Calculated properties

Formula & Space group & System & Theory & Remark & Result \\
\hline
Ti3S2Se4 & P-3m1 & - & r2SCAN+D3(BJ) & - & mass per unit volume 4.616 g/cm^3; average nearest-neighbor distance 2.486 Å; unit cell dimension a 3.488 Å; unit-cell parameter c 17.87 Å; average nearest-neighbor distance at the 6-coordinate Ti site 2.502 Å \\
wurtzite AlN & P63mc & Ca on Al's site next to Li on Al's site & HSE & the host may rearrange around Ca_Al–Li_Al(+2); shallow levels aren't counted & most positive stable charge state 2 e \\
BaEu$_4$Y$_4$ & I4/mmm & - & SevenNet-0 (machine-learned potential) & - & G$_{Hill}$ 7.21 GPa; VRH Young's modulus 19.44 GPa; C$_{11}$ 32.21 GPa; C$_{12}$ 11.85 GPa; C$_{13}$ 18.58 GPa; C$_{33}$ 30.23 GPa \\
sodium bismuth uranium selenide (Na3Bi2USe6) & No. 12 & - & r2SCAN+rVV10 & - & electron effective mass at 2° from the normal to the ab plane 10 mₑ; effective electron mass m*$_e$ (⊥ to that direction) 0.44 mₑ \\
CdZnTe$_2$ & I-42d & self-localized electron & r2SCAN+rVV10 & no self-trapped carrier was found & stabilisation energy of the self-trapped state 0.00 eV \\
K$_2$RbLaI$_6$ & R3 & - & optPBE-vdW & doubtful: it includes the strain energy of another functional's geometry & E$_{form}$ -1.83 eV/atom \\
BaMn$_2$O$_4$(O$_2$)$_2$ & Fddd & - & r²SCAN & - & mean force-constant self-term for Ba 73 N/m; mean force-constant self-term for Mn 430 N/m; mean force-constant self-term for O 260 N/m \\
Ba$_2$Au$_2$Al & C2/m & - & r²SCAN & - & Im ε$_{inter}$ at ħω = 3 eV 5.3; Im ε$_{inter}$ at ħω = 5 eV 5.8 \\
cubic BaSnO$_3$(110) covered by cubic Cu$_2$O(110) & - & - & r2SCAN+rVV10 with HSE06 band edges & - & VBO (Cu$_2$O − BaSnO$_3$) 2.19 eV; CBO (Cu$_2$O − BaSnO$_3$) 1.55 eV \\
BaCuAs$_2$O$_7$ & P2$_1$/c & - & r2SCAN+U & - & absolute value of the nuclear quadrupole coupling constant of copper 82.3 MHz; frequency of the uppermost Cu NQR line 41.2 MHz \\
Sc$_2$BeB$_3$ & P6/mmm & spin-orbit: if heavy & r²SCAN & - & ρ$_{ph}$(300 K) along the best-conducting direction (r2SCAN, SOC-corrected where applicable) 20.18 μΩ-cm; resistivity anisotropy ρ$_{max}$/ρ$_{min}$ (r2SCAN, with any spin-orbit correction) 1.09; electrical resistivity due to phonon scattering at 77 K in the Ziman approximation, using r2SCAN with any correction for spin-orbit interaction 1.01 μΩ-cm; relative temperature coefficient of the electron-phonon resistivity, d(ln ρ)/dT, at 300 K 0.501 % per K; electron transport relaxation time τ$_{tr}$ at 300 K (Drude model, r2SCAN, incl. any SOC correction) 12.4 fs; plasma frequency (r2SCAN, with any SOC correction) 4.36 eV \\
Ba$_2$MnPt$_4$Sb$_3$ & P-4m2 & - & r²SCAN & - & Mn-site μ$_{spin}$ magnitude (incl. SOC) 4.20 μ_B \\